Computed values

* Sb$_4$SeTe$_5$ (Imm2): PBEsol cell volume 593.5 Å³, number of formula units Z 2
* Cs2NaAsBr6 (Fm-3m): r²SCAN-L unit cell volume 1351 Å³, number of atoms in the cell 40
* quartz-type GeO$_2$: PBEsol volume of the unit cell 122.6 Å³, number of formula units Z 3
* β-W-type Nb$_3$In: PET-OMAD-S (machine-learned potential) unit cell volume 145.8 Å³, number of atoms in the cell 8, volume per atom 18.23 Å³
* β-Bi$_2$Ti$_4$O$_{11}$: r²SCAN+rVV10 volume of the unit cell (34 atoms) 410.4 Å³
* Cs$_3$La$_2$PaS$_6$ (C2/m): r²SCAN+rVV10 cell volume V (24 atoms) 747.1 Å³
* Cu$_2$HgBr$_4$ (I$\bar{4}$2m): PET-OMAD-S (machine-learned potential) volume of the unit cell (14 atoms) 371.5 Å³
* Cs$_2$ZnS$_2$ (Ibam): PBEsol conventional cell volume 621.5 Å³, number of formula units Z 4
* Ag$_2$HgGeTe$_3$S (Cm): HSE06 volume of the unit cell 484.0 Å³, number of formula units Z 2
* BaB$_2$S$_3$O$_{13}$ (Pnma): r2SCAN unit cell volume (Z = 4) 959.9 Å³
* Cs$_3$Sb$_7$ (P2$_1$/m): r2SCAN unit-cell volume 1009 Å³, number of formula units Z 2
* SrCaSnGeSe$_4$ (P2/m): HSE06 volume of the unit cell 217.3 Å³, number of formula units Z 1
* Al$_8$As$_7$Sb (Pm): GFN1-xTB (tight binding) volume of the conventional unit cell 353.4 Å³, number of atoms in the cell 16, volume per atom 22.09 Å³
* Sc$_3$Ni$_2$Hg (P4/mmm): PET-OMat-S (machine-learned potential) unit cell volume 107.1 Å³, number of atoms in the cell 6
* AlVO4 (P63mc): PBE unit cell volume 257.7 Å³, number of atoms in the cell 12
* LaLuO$_3$ (Pnma): MACE-MPA-0+D3(BJ) (machine-learned potential) cell volume V (Z = 4) 286.9 Å³, volume per atom 14.34 Å³